Hf1 S1 Si1 [#129] / r2SCAN meta-GGA / electrons per atom (filled shells, Hf 5d): 3.0 / electrons per atom (filled shells, Si 3p): 2.9 / band centre from the Fermi level (filled shells, Si 3p): -4.38 eV / electrons per atom (filled shells, S 3p): 4.6 / band centre from the Fermi level (filled shells, S 3p): -4.98 eV